First-principles data

r2SCAN gives B2 MgPd a unit cell volume of 31.39 Å³ and a number of atoms in the cell of 2.